{"compound": "magnesium cadmium sulfide (MgCd3S4)", "space_group": "P-43m", "method": "r2SCAN+rVV10 shifted to the HSE06 gap", "α_direct at λ = 589 nm [per μm]": 0.00, "theoretical maximum power conversion efficiency of a 0.5 μm thick solar cell from direct absorption [%]": 8.4}
{"compound": "BaAg2TiS4", "space_group": "I222", "method": "r²SCAN", "hole effective mass along [001] [m_e]": 0.25, "hole effective mass along the a axis [m_e]": 0.50, "effective hole mass parallel to b [m_e]": 0.57}
{"compound": "yttrium chromium telluride (Y6CrTe2)", "space_group": "P-62m", "method": "r²SCAN", "E_f [eV atom⁻¹]": -0.66}
{"compound": "K3ScP2O8", "space_group": "P-3m1", "method": "r2SCAN+rVV10", "total magnetic moment per atom [μB/atom]": 0.00}